{"compound": "KMn5S8", "space_group": "P-1", "method": "r2SCAN", "volume per atom [A^3/atom]": 20}
{"compound": "TaMnFeGe", "space_group": "F-43m", "method": "r2SCAN", "specific heat cv at 298 K [J/g·K]": 0.248}